Simulation summary

Formula; Space group; System; experimental value; Theory; Remark; Result
Ta2Te3(20-1) (C2/m)/Nb(110) (Im-3m); -; -; -; r2SCAN+rVV10; -; "work per unit area to separate the interface into two free surfaces 1.57 J/m²; minimum distance across the interface d_min 2.68 angstrom; work function of Ta2Te3 minus that of Nb 0.21 eV"
MgZr3Ti2; #123; -; -; r2SCAN; -; "color coordinate L* 82; CIE a* 0.00; CIE b* 1; colour coordinate C* (CIELAB) 1"
NbCo6Ga5; #65; -; -; r2SCAN; -; mean atomic volume 12.2 A^3/atom
tetragonal SiS2; I-42d; Cl on S's site, in the growth that favours it most; -; r2SCAN with HSE06 band edges; -; "defect formation energy ΔHD,q (q = +1, EF = EV) -0.77 eV; defect formation energy ΔHD,q (q = 0, EF = EV) 1.88 eV; defect formation energy ΔHD,q (q = -1, EF = EV) 4.98 eV"
rock-salt lithium bromide; -; -; formation enthalpy = -83.7 kcal/mol, or -1.81 eV/atom (single crystal, 298 K); optB88-vdW; -; formation energy per atom -1.65 eV atom⁻¹
Mg3NiAlMo6N12; #149; (2-1-12) surface plane; -; r2SCAN; -; specific surface energy 2.39 J/m²
triiron nitride; #187; -; -; PBEsol+DMFT; -; "long-time d-shell moment in the paramagnet (maximum over sites) 1.386 μB; largest instantaneous d-shell magnetic moment 2.238 μB; quasiparticle mass enhancement factor m*/mb 2.295"
Ti4NbW3Cu4; P-1; -; -; MACE-MPA-0 (machine-learned potential); -; bulk modulus 177 GPa
TaFe6Al5; P2/m; -; -; r2SCAN; -; "Ta 5d projected DOS at the Fermi level (states/eV per Ta atom) 0.26; Fe 3d projected DOS at the Fermi level (states/eV per Fe atom) 0.77; Al 3p projected DOS at the Fermi level (states/eV per Al atom) 0.13"
MgHgZn2Te4; #82; -; -; r2SCAN+rVV10; -; mean atomic volume 30.9 A^3/atom
ZnIr2Se4; Fd-3m; -; -; HSE06 + spin-orbit coupling; -; intrinsic carrier density at 900 K 2e+16 cm⁻³
theta-aluminum(III) oxide; -; missing Al atom next to substitutional N on the O site (VAl–NO); -; r2SCAN; "N_O–v_Al(+4) may not be converged; N_O–v_Al can rearrange into a lower defect"; transition level ε(4+/3+) measured from the VBM -0.47 eV
TiV4W3; #123; -; -; r2SCAN; -; "absolute value of eQV_zz/h at the vanadium nucleus 2.19 MHz; V NQR frequency ν_NQR (highest line) 0.420 MHz"
Rb2K2CdSb2; #166; -; -; r2SCAN+rVV10; -; "average volume of rubidium atoms by Bader partitioning 34.6 Å3; average volume of potassium atoms by Bader partitioning 28.2 Å3; average volume of cadmium atoms by Bader partitioning 46.5 Å3; average volume of antimony atoms by Bader partitioning 68.9 Å3"
Ce2GeCl2; P-3m1; at 2 GPa; -; r2SCAN+D3(BJ); -; net spin moment 0.38 μB/atom
Y2IrAuC; P4/mmm; -; -; r2SCAN; -; N(EF) with SOC 0.30 per eV per atom
HfNb5C4; #12; compare: mixture; -; LDA; -; "LDA equilibrium volume 12.85 A^3/atom; energy of formation ΔEf (DFT-LDA) -0.623 eV atom⁻¹"
Y2Pt3CuGe4; #115; -; -; r2SCAN; -; "ωp 5.21 eV; r.m.s. Fermi speed 6.69 ×10⁵ m/s; ρλ 12.8 ×10⁻¹⁶ Ω m²; smallest intraband plasma frequency 4.79 eV; maximum plasma frequency 5.41 eV; product of resistivity and electron mean free path along the most favourable axis 11.9 ×10⁻¹⁶ Ω m²"
ZnTiTa; P4/nmm; -; -; MACE-MPA-0 (machine-learned potential); -; "Hill shear modulus 34.84 GPa; VRH Young's modulus 94.36 GPa; second-order elastic constant C11 135.4 GPa; second-order elastic constant C12 112.5 GPa; second-order elastic constant C13 77.46 GPa; second-order elastic constant C33 166.1 GPa"
CaMgAsI; #166; -; -; r2SCAN+rVV10; -; "monolayer ionization potential 6.04 eV; electron affinity EEA of the free-standing monolayer 3.79 eV; monolayer thickness excluding van der Waals radii 10.72 angstrom; lattice strain on going from bulk to free-standing monolayer 0.0 %; layer-to-layer distance in the crystal 14.20 angstrom; min. interlayer contact length 4.29 angstrom"
KCO; #139; -; -; r2SCAN; elastically unstable; "stiffness coefficient c11 58.2 GPa; stiffness coefficient c12 31.6 GPa; stiffness coefficient c13 10.6 GPa; stiffness coefficient c33 101 GPa; stiffness coefficient c44 -9.3 GPa; stiffness coefficient c66 29.3 GPa"
Sc3GaC; #221; neutral missing Sc atom (VSc), scandium-rich environment; -; r2SCAN; -; "unrelaxed E_form 5.10 eV; total moment difference (final − initial) 0.0 μB"
Sc2Se2S; #12; absolute temperature 600 K; -; r2SCAN; -; "lattice contribution to the thermal conductivity parallel to a 2.3 W/m·K; κL along b 2.3 W/m·K; κL along c 2.0 W/m·K"
VFeBi; #194; -; -; PET-OMat-S (machine-learned potential); -; formation energy per atom 0.50 eV atom⁻¹